DFT results

Formula, Space group, Theory, Result
ReGa2, P6_3/mmc, GGA-PBEsol, volume of the conventional unit cell 94.80 Å³; number of formula units Z 2
CuAu4Zn2Ge, R-3m, r²SCAN, volume of the conventional unit cell (hexagonal axes) 385.0 Å³; number of formula units Z 3; volume per atom 16.04 Å³